Calculated properties

formula  symmetry  case  functional  remark  result
Hf1 Se8 Sn2 Zr1  P-1  -  vdW-DF-C09  -  density of electronic states g(E) within roughly 0.4 eV on either side of the Fermi level 0.355 states/eV per atom; energy relative to the composition-weighted average of HfSnSe4 and ZrSnSe4 in their P-1 forms 0.024 meV per atom
O1 Zr2  P-3m1  -  GGA-PBEsol  -  Debye temperature ΘD from the average sound velocity 473.9 K
Ga4 Ge1 Pd3 Sr2  P-4m2  -  r²SCAN  -  intraband plasma frequency 4.41 eV; √⟨v_F²⟩ 5.55 ×10⁵ m/s; bulk resistivity × electron mean free path 14.7 ×10⁻¹⁶ Ω m²; ωp,min 2.13 eV; largest principal plasma frequency 5.19 eV; ρ × λ (best axis) 10.8 ×10⁻¹⁶ Ω m²
Ba2 Ir3 O9  I23  Cu in dilute solid solution  r²SCAN  it replaces Ir; with a chemical potential of -0.7 eV for the replaced atom  solution energy relative to the elemental solute 0.67 eV
Cd2 Mg1 O3  C2/m  -  HSE  -  calculated energy gap 1.85 eV
Pt2 Sc1  I4/mmm  -  BLYP  -  density of electronic states g(E) within roughly 0.2 eV on either side of the Fermi level 0.696 states/eV per atom; avg. Fermi velocity vF 3.223 10⁵ m/s
MgTcBr6  P-31m  -  r²SCAN+rVV10  -  net magnetization 0.00 Bohr magnetons per atom
marokite (CaMn2O4)  -  -  revPBE  -  compressional wave velocity vp 5.41 km/s; shear wave velocity 3.41 km/s; Debye temperature TD 474 K
N12 Pa6 U1  R-3  -  r²SCAN  -  U–N nearest-neighbor distance 2.17 angstrom; Pa–N nearest-neighbor distance 2.24 angstrom
Co4 Sc1 Zr1  F-43m  -  SCAN+rVV10  -  cell volume per atom 12.9 Å³ per atom
Mg1 Se2 Zn1  I-42d  Va_Zn  HSE  further charges may be stable  (2+/0) level relative to the valence band maximum 0.58 eV; (2+/0) level's depth below the conduction band minimum 2.48 eV; (0/-) level relative to the valence band maximum 1.13 eV; (0/-) level's depth below the conduction band minimum 1.93 eV; (-/2-) level relative to the valence band maximum 1.18 eV; (-/2-) level's depth below the conduction band minimum 1.88 eV
Fe1 Ru5 Ti6  Immm  -  r²SCAN  -  formation enthalpy -0.73 eV/atom
Ba4 Se8 Si1 Sn1  Pm  -  HSE  -  calculated minimum direct band gap 2.553 eV
cubic AgIn5S8  -  Ag_In, Wyckoff position 4c at (0.25, 0.25, 0.25)  r²SCAN with HSE06 band edges  further charges may be stable  (0/2-) level relative to the valence band maximum 0.38 eV; (0/2-) level's depth below the conduction band minimum 0.57 eV
Ba2ZnSb2  Ibam  K on Ba's site, in the growth that favours it most  r²SCAN+rVV10 with HSE06 band edges  -  formation energy for EF in the middle of the band gap 0.12 eV
Mo2SnN  R3m  -  PET-OMat-S (machine-learned potential)  -  formation enthalpy 0.00 eV/atom